DFT results

Within DFT-r2SCAN, tetragonal V5Ru4Pt in P4/mmm is found to have a net magnetization of 0.1 μ_B/atom.

Within mTASK, triclinic CdBiAsO5 in P-1 is found to have an electron band mass of 1.17 m₀.

Ba2As in P-3m1 was studied in DFT-r2SCAN, where its theoretical Eg equals 0.0 eV.

Within r2SCAN+rVV10, chromium germanium carbide MAX phase is found to have a local spin moment on Cr of 1.98 Bohr magnetons.

tetragonal Hf2TiFe3 in P4/mmm was studied in DFT-r2SCAN, where its C11 equals 280 GPa, its C12 equals 72.7 GPa, its C13 equals 79.8 GPa, its C33 equals 353 GPa, its C44 equals 73.1 GPa and its C66 equals 80.3 GPa.

hexagonal trititanium aluminide in P63/mmc was studied in PBEsol+DMFT, where its largest screened d-shell local moment in the paramagnetic phase equals 0.166 Bohr magnetons, its largest instantaneous d-electron local moment equals 1.672 Bohr magnetons and its mass enhancement m*/m equals 1.229.

Within DFT-r2SCAN, orthorhombic TiZnSn in Amm2 is found to have an interband imaginary permittivity ε″ at 3 eV of 17 and an interband imaginary permittivity ε″ at 5 eV of 14.

monoclinic La2Mg2Sb3 in C2/m was studied in r2SCAN+rVV10, where its C11 equals 87.4 GPa, its C12 equals 30.5 GPa, its C13 equals 33.5 GPa, its C22 equals 95.0 GPa, its C23 equals 42.2 GPa and its C33 equals 76.4 GPa.

Within r2SCAN+rVV10, tetragonal Cs2AuBr4 in P4/mmm is found to have a net magnetization of 0.0 μ_B/atom.

Within r2SCAN+DMFT at 600 K with a fixed double counting, paramagnetic, Sr9Ni2Pd19 in P-3m1 (double counting: fixed, bands: r2scan, kelvin: 600) is found to have a theoretical paramagnetic-phase band gap from dynamical mean-field theory of 0.0 eV, a largest long-lived local moment of the paramagnet along a single axis from dynamical mean-field theory of 0.78 Bohr magnetons and a highest DMFT-calculated instantaneous local moment along the quantization axis of 1.03 Bohr magnetons.

monoclinic ordered Ca2SiSe3.5S0.5 in Pm (+0.8% biaxial strain parallel to (100)) was studied in DFT-PBEsol, where its min. optical phonon freq. at Γ (imag. as negative) equals 29.73 cm^-1, its relative permittivity εr (electronic contribution, averaged over directions) equals 6.243 and its directionally averaged long-wavelength refractive index equals 2.499.

Within DFT-HSE06, rhombohedral Cu3Au3Ta2Se8 in R3m is found to have a formation energy of -0.5 eV atom⁻¹.